With HSE06, we obtain for tetragonal Ca2OSe (space group #122) a mean atomic volume of 22.0 Å³/atom.
With r2SCAN, we obtain for tetragonal Ba-Sr-In compound Ba5Sr4In4 (space group #87) a shortest Ba–In bond length of 3.56 Å and a shortest Sr–In bond length of 3.59 Å.
Calculations on ilmenite-type NiTiO3 (-1.5% uniaxial strain along [0001], other dimensions held) with r2SCAN (remark: not the ground state) yield a lowest zone-center optical phonon frequency (negative if imaginary) of 200.2 cm-1.
With r2SCAN with HSE06 band edges, we obtain for an ytterbium dopant on a silver site (Yb_Ag) in tetragonal silver zinc aluminum sulfide (AgZn2AlS4) (space group #121) a zero-phonon line for electron capture in charge state +2 of 2.44 eV, a d_FC (electron capture, initial charge state +2) of 0.12 eV, an emission peak energy for radiative electron capture in charge state +2 of 2.32 eV and an emission FWHM at 300 K for electron capture in charge state +2 of 0.19 eV.
With r2SCAN, we obtain for orthorhombic zirconium platinum silicide (Zr2PtSi2) (space group #71) an incompressibility of 175 GPa.
Calculations on monoclinic lanthanum silver carbide (LaAgC) (space group #12) with r2SCAN yield a ħω_p of 3.10 eV, a root-mean-square Fermi velocity of 4.22 ×10⁵ m/s, a resistivity–mean free path product (ρλ) of 23.5 ×10⁻¹⁶ Ω m², a min. plasma freq. of 2.37 eV, a maximum plasma energy ħω_p of 3.69 eV and an electrical resistivity times electron mean free path (ρ·λ) for transport along the best axis of 16.5 ×10⁻¹⁶ Ω m².
Calculations on hexagonal Mg-Ru-Pt-Sn compound Mg3Ru2PtSn3 (space group #189) with r2SCAN yield an Im ε_inter at ħω = 0.5 eV of 42, an Im ε_inter at ħω = 0.75 eV of 62, an Im ε_inter at ħω = 1 eV of 32, an Im ε_inter at ħω = 1.25 eV of 19, an Im ε_inter at ħω = 1.5 eV of 18 and an Im ε_inter at ħω = 2 eV of 14.
Calculations on O vacancy in AgBi3O2(PO4)2 (space group P1) (site 1a at 0.82 0.35 0.01) with r2SCAN with HSE06 band edges (remark: further charges may be stable) yield a zero-phonon line for electron capture in charge state +1 of 2.07 eV, a d_FC (electron capture, initial charge state +1) of 0.93 eV, an average phonon energy ⟨ħω⟩ for electron trapping at a defect of charge +1 of 40 meV, a lower-bound estimate of the Huang–Rhys parameter S for electron trapping in charge state +1 of 23.4, a classical energy barrier to non-radiative electron capture by the defect in charge state +1 of 0.34 eV and an emission peak energy for radiative electron capture in charge state +1 of 1.13 eV.
Calculations on tetragonal lead germanide (PbGe7) (space group #115) with r2SCAN yield a lowest zone-center optical phonon frequency (negative if imaginary) of 39.29 cm-1.
Calculations on monoclinic Na2CdSiSeS3 (space group #8) with r2SCAN yield a mean atomic volume of 21.6 Å³/atom.
Calculations on orthorhombic Hf-Ru-Ir compound Hf3RuIr2 (space group #65) with r2SCAN yield a magnitude of the Ru spin magnetic moment with spin-orbit coupling of 0.16 Bohr magnetons and a net spin moment with SOC of 0.22 μB per formula unit.
With r2SCAN with HSE06's shift, we obtain for amorphous Sb43Te57 (remark: a learned potential made the glass; this method failed a lab check: Tauc gap, between like materials) a computed Tauc-plot optical bandgap of 0.680 eV.